Calculations on AlGa3Sb3As (space group Cm) with DFT-PBEsol yield a conventional cell volume of 434.5 Å³, a number of formula units Z of 2 and a volume per atom of 27.16 Å³.
Calculations on cesium triiodogermanate (space group P4/mbm) with DFT-r2SCAN (remark: doubtful: differences from other cells or methods may come from unequal k-meshes, smearings or other settings) yield a unit-cell volume of 421.6 Å³ and a number of formula units Z of 2.
Calculations on PdCu5Al2 (space group P-4m2) with DFT-r2SCAN yield a unit cell volume of 100.1 Å³, a number of atoms in the cell of 8 and a volume per atom of 12.51 Å³.
With r2SCAN+D3(BJ), we obtain for alpha-uranic oxide (space group P-3m1) a unit-cell volume of 50.79 Å³, a number of formula units Z of 1 and a volume per atom of 12.70 Å³.
With DFT-r2SCAN, we obtain for Cs2HfI6 (space group Fm-3m) a cell volume (Z = 4) of 1647 Å³ and a volume per atom of 45.74 Å³.
Calculations on WAu3 (space group Fm-3m) with PET-OMat-S (machine-learned potential) yield a unit cell volume of 276.3 Å³, a number of atoms in the cell of 16 and a volume per atom of 17.27 Å³.
Calculations on Ga2AlAs2Sb5 (space group R3m) with DFT-r2SCAN yield a volume of the conventional unit cell (hexagonal axes) of 901.3 Å³, a number of atoms in the cell of 30 and a volume per atom of 30.04 Å³.
Calculations on TaIr3O8 (space group Cmmm) with DFT-PBE yield a cell volume V (Z = 2) of 271.8 Å³.